Formula & Symmetry & System & Theory & Remark & Result & measured \\
\hline
Ti$_2$ZnC MAX phase & - & - & r2SCAN & - & phonon cutoff frequency 682 cm-1; average phonon frequency ⟨ω⟩ 312 cm-1; Θ$_D$ from the first moment of the phonon DOS 598 K; largest phonon DOS gap 188 cm-1; zero-point vibrational energy (ZPVE) 57.9 meV per atom; constant-volume specific heat (Cv, 298 K) 0.464 J/g·K & - \\
Ca$_2$SnO$_2$Se$_2$ & C2/m, no. 12 & - & r2SCAN & - & effective LO phonon energy ħω_LO 38 meV & - \\
LiAg$_3$Se$_2$ & P2$_1$, no. 4 & - & r²SCAN+rVV10 & - & ρ 7.18 g/cm3; cohesive energy E$_c$ 3.17 eV per atom; N(E$_F$) 0.005 per eV per atom & - \\
MgBeO$_2$ & Pna2$_1$, no. 33 & point defect Tb$_{\mathrm{Mg}}$, under the most favorable growth conditions for the defect & r²SCAN with HSE06 band edges & further charges may be stable & defect formation energy at mid-gap 0.01 eV & - \\
La$_2$Cu$_3$AuAl$_4$ & P$\bar{4}$m2, no. 115 & - & r2SCAN & - & worst-axis resistivity scaling figure of merit ρ$_0$ × λ 17.9 ×10⁻¹⁶ Ω m² & - \\
CePuBr$_6$ & C2/m, no. 12 & - & r²SCAN+rVV10 & - & effective mass of electrons 28.00 m_e & - \\
KCo26Ni & P-3 & - & r2SCAN & - & ρ 7.60 g/cm3; cohesive energy E$_c$ 4.53 eV per atom; N(E$_F$) 0.74 per eV per atom & - \\
K$_2$TcI$_4$Cl$_2$ & C2/m, no. 12 & - & r²SCAN+rVV10 & - & magnetization M 0.00 Bohr magnetons per atom & - \\
CH$_5$FO$_4$PSc & P2$_1$2$_1$2$_1$, no. 19 & - & r²SCAN+rVV10 & - & distance between the nearest hydrogen and oxygen atoms 0.97 angstrom; distance between the nearest hydrogen and carbon atoms 1.09 angstrom; distance between the nearest phosphorus and oxygen atoms 1.53 angstrom; distance between the nearest scandium and fluorine atoms 2.02 angstrom & - \\
(010) Ca$_2$ScTaO$_6$ surface & P2$_1$/m, no. 11 & - & r2SCAN & - & surface energy γ 1.31 J m-2 & - \\
Ti$_4$SnO$_{10}$ & P$\bar{1}$, no. 2 & - & r2SCAN & has imaginary modes; without LO-TO splitting & highest-frequency Γ mode without LO–TO splitting 802 cm-1 & - \\
SnSe & I4mm & - & HSE06 & - & calculated lowest direct bandgap 0.29 eV; calculated SOC-corrected band gap 0.09 eV; calculated min. direct gap (incl. SOC) 0.09 eV & SnSe (Pnma): smallest direct gap = 1.3 eV (bulk); SnSe (orthorhombic distorted rock salt): band gap = 0.9 eV (300 K, indirect) \\
Tl$_2$PdBr$_3$F & Amm2, no. 38 & - & r²SCAN+rVV10 & - & effective mass of holes in the c direction 0.54 m_e; hole effective mass along b 0.59 m_e; m$_h$* along a 0.60 m_e & - \\
AGGS (AgGaGeS$_4$) & I$\bar{4}$, no. 82 & calculated at 600 K & r2SCAN & - & κ$_{ph}$ 1.2 W/m·K; lattice thermal conductivity κ$_l$ in the absence of isotopic disorder 1.2 W/m·K; lattice thermal conductivity κ$_L$ for 100 nm grains 0.92 W/m·K; lattice thermal diffusivity α$_L$ 0.69 mm²/s; isochoric volumetric heat capacity 1.77 MJ/(m³ K); heat-capacity-weighted mean anharmonic linewidth relative to frequency (%) 4.8 & - \\
K2CaPaSe4 & P2/m & - & r²SCAN+rVV10 & - & magnitude of the Pa spin magnetic moment with spin-orbit coupling 0.89 μ_B & - \\
BaSr2MgAg2 & I4mm & - & SG4 & - & calculated bandgap 0.00 eV & - \\
Cu$_3$NbTe$_4$ & I$\bar{4}$2m, no. 121 & - & r²SCAN+rVV10 & - & bulk modulus 61 GPa & - \\
Fe$_7$Al & Im$\bar{3}$m, no. 229 & - & r2SCAN & - & ρ 7.28 g/cm3; energy above the convex hull of competing phases 6 meV per atom; cohesive energy E$_c$ 4.63 eV per atom; N(E$_F$) 0.37 per eV per atom & - \\
amorphous HfSiO4 & - & S on O's site & HSE06 & this method missed its lab check; a learned potential made the glass; only 3 of 6 sites gave a value & standard deviation over sites of the vertical charge transition level above the VBM, charge +2 to +1 0.06 eV & - \\
AuAsO$_4$ & C2/c, no. 15 & point defect N$_{\mathrm{O}}$, 8f (0.02, 0.23, 0.07) & r²SCAN with HSE06 band edges & - & (0/+) CTL above the VBM 0.65 eV; (0/+) CTL below the CBM 3.07 eV; (-/0) CTL above the VBM 2.77 eV; (-/0) CTL below the CBM 0.95 eV & - \\
Ba2SrIn2 & P-3m1 & - & r²SCAN+D4 & - & formation energy per atom -0.42 eV per atom & - \\
BaCa3Zn2N2Sb2 & Pm & - & r2SCAN & - & orientationally averaged effective hole mass (harmonic average) 0.221 m_e; ΔE$_{mix}$ vs. P21/m Ca$_2$ZnNSb and P21/m Ba$_2$ZnNSb 12.02 meV per atom & - \\
HfPb & Cmcm, no. 63 & - & PBEsol & - & lowest zone-center optical phonon frequency (negative if imaginary) 15.75 cm-1 & - \\
Na$_2$AsTe$_2$ & P2$_1$2$_1$2$_1$, no. 19 & - & r²SCAN+rVV10 & - & effective mass of electrons 1.00 m_e & - \\